Calculations on K3CrO4 (space group C2) with r²SCAN+U yield a conventional cell volume (Z = 2) of 300.6 Å³. Calculations on Cl2Sr2Te (space group P-3m1, No. 164) with PET-OMat-S (machine-learned potential) yield a conventional cell volume of 163.8 Å³ and a number of atoms in the cell of 5.